Within MS2, IrCoGe [P4/nmm] (remark: doubtful: the cells may be in different spin or electronic states, so their differences needn't come from the stated change) is found to have a DOS within ~0.4 eV of E_F of 0.533 states/eV per atom.
orthorhombic Mg2PdAu5 [Pbam, No. 55] was studied in DFT (r2SCAN), where its density of states at the Fermi energy equals 0.33 per eV per atom.
Within PBEsol+DMFT at 600 K with J = 0.1 eV and a fixed double counting, paramagnetic, Ti4Zn3Al [Pmmm] (j: 0.1, double counting: fixed, bands: pbesol, kelvin: 600) is found to have a paramagnetic DMFT band gap of 0.0 eV, a mass renormalisation factor within DMFT of 1.23, a Sommerfeld parameter γ per f.u. in dynamical mean-field theory (DMFT) of 23.1 mJ/(mol K²), a maximum persistent local magnetic moment along one axis in the paramagnetic state (DMFT) of 0.21 μ_B and a largest instantaneous local magnetic moment along one axis from DMFT of 1.55 μ_B.
Within r2SCAN with HSE06 band edges, Ge vacancy in MgGeN2 [Cm] (site 2a at 0.75 0 0.27, in equilibrium with the phases into which the crystal would decompose) (remark: further charges may be stable) is found to have a defect formation enthalpy with the Fermi energy at midgap of 6.57 eV.